Computed values

| compound | symmetry | functional | volume of the unit cell (20 atoms) [Å³] |
|---|---|---|---|
| lanthanum cobalt antimonide (LaCo2Sb2) | Fmmm, No. 69 | DFT-PBEsol | 396.3 |